DFT results

formula, space group, method, result, measured
Cs3PuO4(OH)2·H2O, P21/c, r²SCAN shifted to the HSE06 gap, refractive index n for 589 nm light polarised nearly normal to the b–c plane 1.73; refractive index for 589 nm light polarised parallel to the b-axis 1.78; n at 589 nm along the indicatrix axis 5° from the crystallographic c axis 1.86, -
KTl2VCl5, Immm, r²SCAN+U+rVV10 shifted to the HSE06 gap, refractive index na at 589 nm 1.92; refractive index for 589 nm light polarised parallel to the b-axis 1.89; refractive index along the c axis at 589 nm 1.98, -
C19H14O4, P-1, r²SCAN+rVV10 shifted to the HSE06 gap, principal refractive index at 589 nm (58° from b) 1.61; principal refractive index at 589 nm (34° from b) 1.97; n at 589 nm along the indicatrix axis 41° from the crystallographic c axis 1.99, -
BaPb2GeCl8, P2/m, r²SCAN+rVV10 shifted to the HSE06 gap, n at 589 nm along the indicatrix axis 24° from the crystallographic c axis 2.09; refractive index for 589 nm light polarised parallel to the b-axis 2.13; refractive index for 589 nm light polarised at an angle of 29° to the a-axis 2.14, -
Cs3Ag3Bi2, R-3m, r²SCAN+rVV10 shifted to the HSE06 gap, ordinary refractive index at 589 nm 3.84; refractive index along the c axis at 589 nm 4.50, -
MgAsS3, C2/m, r²SCAN+rVV10 shifted to the HSE06 gap, refractive index at 589 nm normal to the ab plane 2.31; refractive index na at 589 nm 2.66; refractive index for 589 nm light polarised parallel to the b-axis 2.66, -
hexagonal antiperovskite Ba3BiN, -, r²SCAN+rVV10 shifted to the HSE06 gap, ordinary refractive index at 589 nm 3.80; refractive index along the c axis at 589 nm 3.86, -
Na3Cd2OsO6, C2/m, r²SCAN shifted to the HSE06 gap, refractive index at 589 nm normal to the ab plane 2.03; principal refractive index at 589 nm (25° from b) 2.30; refractive index for 589 nm light polarised at an angle of 25° to the a-axis 2.48, -
PdSe6Br2, P-1, r²SCAN+rVV10 shifted to the HSE06 gap, refractive index for 589 nm light polarised at an angle of 7° to the a-axis 2.78; principal refractive index at 589 nm (34° from b) 3.42; n at 589 nm along the indicatrix axis 54° from the crystallographic c axis 3.76, -
Na2BiAtO6, P21/c, r²SCAN shifted to the HSE06 gap+SOC, refractive index for 589 nm light polarised at an angle of 4° to the a-axis 2.79; 589 nm index of refraction with vibration direction nearly normal to (001) 2.97; refractive index for 589 nm light polarised parallel to the b-axis 3.24, -
K2(N3)Br, P4/mbm, r²SCAN shifted to the HSE06 gap, ordinary refractive index at 589 nm 1.82; refractive index along the c axis at 589 nm 1.57, -
CaCuSbTe3, P21/m, r²SCAN+rVV10 shifted to the HSE06 gap, refractive index for 589 nm light polarised parallel to the b-axis 4.42; refractive index for 589 nm light polarised at an angle of 10° to the a-axis 4.58; n at 589 nm along the indicatrix axis 21° from the crystallographic c axis 5.53, -
LiAg2PS4, I-42m, r²SCAN shifted to the HSE06 gap, ordinary refractive index at 589 nm 2.41; refractive index along the c axis at 589 nm 2.55, -
KCu4MgV3O13, P21/m, r²SCAN shifted to the HSE06 gap, n at 589 nm along the indicatrix axis 27° from the crystallographic c axis 2.10; principal refractive index at 589 nm (27° from b) 2.14; refractive index n for 589 nm light polarised nearly normal to the b–c plane 2.23, -
MnMoS4, P-6m2, r²SCAN+rVV10 shifted to the HSE06 gap, ordinary refractive index at 589 nm 4.83; refractive index along the c axis at 589 nm 3.25, -
Ag2ZnF8, P21/c, r²SCAN shifted to the HSE06 gap, refractive index for 589 nm light polarised parallel to the b-axis 1.59; refractive index for 589 nm light polarised at an angle of 33° to the a-axis 2.08; n at 589 nm along the indicatrix axis 52° from the crystallographic c axis 2.14, -
KMoH2Cl8, P-1, r²SCAN+U+rVV10 shifted to the HSE06 gap, 589 nm index of refraction with vibration direction nearly normal to (001) 2.00; principal refractive index at 589 nm (36° from b) 2.39; refractive index for 589 nm light polarised at an angle of 36° to the a-axis 2.57, -
TlNpO3(TeO3), P1, r²SCAN shifted to the HSE06 gap+SOC, refractive index for 589 nm light polarised at an angle of 34° to the a-axis 1.98; n at 589 nm along the indicatrix axis 52° from the crystallographic c axis 2.17; n at 589 nm along the indicatrix axis 41° from the crystallographic c axis 2.32, -
BaB2C2, I4/mcm, r²SCAN shifted to the HSE06 gap, ordinary refractive index at 589 nm 1.99; refractive index along the c axis at 589 nm 2.45, -
Li4Y3SbS8, R-3m, r²SCAN shifted to the HSE06 gap, ordinary refractive index at 589 nm 2.80; refractive index along the c axis at 589 nm 2.60, -
1T-HfS2, -, r²SCAN+rVV10 shifted to the HSE06 gap, ordinary refractive index at 589 nm 3.23; refractive index along the c axis at 589 nm 2.74, refractive index = 2.49
NaPO3NH3, P63, r²SCAN shifted to the HSE06 gap, ordinary refractive index at 589 nm 1.58; refractive index along the c axis at 589 nm 1.53, -
Na2InGaF6, R3, r²SCAN shifted to the HSE06 gap, ordinary refractive index at 589 nm 1.62; refractive index along the c axis at 589 nm 1.64, -
KHo2CuSe4, Cmcm, r²SCAN+rVV10 shifted to the HSE06 gap, refractive index na at 589 nm 2.75; refractive index for 589 nm light polarised parallel to the b-axis 2.67; refractive index along the c axis at 589 nm 2.80, -